DFT results

formula; space group; functional; result
TaNb3P4; Pmm2; MACE-MPA-0 (machine-learned potential); "unit-cell volume 124.1 Å³; number of formula units Z 1"
orthorhombic NbZrCN; Pmm2; r2SCAN-L; "unit-cell volume 93.59 Å³; number of atoms in the cell 8; volume per atom 11.70 Å³"
orthorhombic calcium stannate; Amm2; DFT-LDA; unit-cell volume (Z = 2) 129.1 Å³
tetragonal GeSiC2; I-42d; HSEsol; "unit-cell volume 174.2 Å³; number of formula units Z 4; volume per atom 10.89 Å³"
orthorhombic NiPtSi; Pnma; r2SCAN meta-GGA; unit-cell volume (Z = 4) 151.1 Å³
tetragonal BaWSe4; I41/a; r2SCAN meta-GGA; "unit-cell volume 785.7 Å³; number of formula units Z 4"
monoclinic Cd5Zn5S2Se8; Cm; Stillinger-Weber (force field); "unit-cell volume 980.9 Å³; number of formula units Z 2"
orthorhombic TiW3; Immm; r2SCAN meta-GGA; unit-cell volume (Z = 2) 126.7 Å³
YHf2Rh3; P4/mmm; r2SCAN meta-GGA; "unit-cell volume 109.8 Å³; number of formula units Z 1"
hexagonal TaRu7; P-6m2; SevenNet-0 (machine-learned potential); unit-cell volume (8 atoms) 115.8 Å³
CdZn3O4; I-42m; r2SCAN meta-GGA; "unit-cell volume 204.5 Å³; number of atoms in the cell 16"
trigonal ordered Al0.75Ga0.25Te0.5Se0.25S0.25; P3m1; PET-OMAD-S+D3(BJ) (machine-learned potential); unit-cell volume (8 atoms) 200.6 Å³
delafossite AgAlO2; R-3m; DFT (PBEsol); unit-cell volume (hexagonal axes, Z = 3) 131.4 Å³
La4Sc2O; I4/mmm; r2SCAN+D3(BJ)-ATM; unit-cell volume (14 atoms) 424.7 Å³
cotunnite-type CaH2; Pnma; SevenNet-0 (machine-learned potential); unit-cell volume (Z = 4) 143.1 Å³
hexagonal BiNbS2; P63/mmc; DFT (PBEsol); "unit-cell volume 169.3 Å³; number of atoms in the cell 8"